{"compound": "wurtzite-stannite Cu2MgSiS4", "method": "r²SCANh", "cell volume V [Å³]": 298.6, "number of atoms in the cell": 16}